Computed values

Formula & Space group & Method & Volume of the conventional unit cell (Z = 2) [Å³] & Volume per atom [Å³] \\
\hline
monoclinic Fe$_2$RhAu & C2/m & PET-OMat-S (machine-learned potential) & 112.9 & 14.11 \\